DFT results

YScAuAg (P4mm), (110) surface, 9.7 Å film
functional: r²SCAN+SOC
mean density of states in a window of roughly ±0.2 eV centred on E_F: 0.817 states/eV per atom

CaLaGa2 (Amm2)
functional: r2SCAN
average imaginary part of the interband relative permittivity (800–2500 nm): 24